Crystal, Symmetry, System, Method, E_f [eV per atom], measured
CaZr(BO3)2, R-3, -, DFT-r2SCAN, -3.17, -
Sr3Be4N4Te, P4/nbm, -, DFT-r2SCAN, -1.33, -
BeCN2, Cmm2, -, DFT-r2SCAN, -0.49, -
KTlTe2, P-6m2, -, r2SCAN+rVV10, -0.59, -
MoO3·H2O, Cmc21, -, r2SCAN+rVV10, -1.62, MoO3(H2O)1 (hexagonal): formation enthalpy = -1072 kJ/mol (298 K)
Ti2NbCN2, P3m1, -, DFT-PBEsol, -1.43, -
Tl5Sb4Bi, I-4m2, -, PET-OMAD-S (machine-learned potential), 0.18, -
CsCoCl4, I41/a, -, r2SCAN+U+rVV10, -1.26, -
NaAlB2O5, Cc, -, DFT-r2SCAN, -2.69, -
Sc4NiPd3Sb4, P-43m, -, DFT (LDA), -1.08, -
BaHoCo2O6, R3, -, DFT-PBEsol, -1.98, -
Hg2MoO4·H2O, P-1, ISPIN = 1, r2SCAN+rVV10, -1.25, -